DFT results

With r2SCAN, we obtain for orthorhombic SnCa$_2$Te$_3$ (Immm) a cell volume (12 atoms) of 394.1 Å³ and a volume per atom of 32.84 Å³.